Al4ZnO7 [C2/c] by r²SCAN -> incompressibility K 142 GPa
GaLiBr4 [P2_1/c] by r2SCAN+rVV10 -> incompressibility K 13.6 GPa
Tm4O7BCl [P2_1/c] by r²SCAN -> incompressibility K 113 GPa
Zn5Ir2Ni [I4/mmm] by r²SCAN -> incompressibility K 183 GPa
Sn2MgSe4 [C2/m] by r2SCAN+rVV10 -> incompressibility K 43.5 GPa
Pd3Ir2Ti4 [C2/m] by r²SCAN -> incompressibility K 190 GPa
NiCo4S8 [F-43m] by r²SCAN -> incompressibility K 73.2 GPa
LuZrSb [I4/mmm] by r²SCAN -> incompressibility K 85.9 GPa
AlBiGeO5 [C2/c] by r²SCAN -> incompressibility K 133 GPa
α-WO3 [P4/ncc] by r²SCAN -> incompressibility K 76.2 GPa [observed: WO3 (P21/c): bulk modulus = 27 GPa]
perovskite YbRbF3 by r²SCAN -> incompressibility K 55.6 GPa
Co4ZrSc2Ge4 [Immm] by r²SCAN -> incompressibility K 115 GPa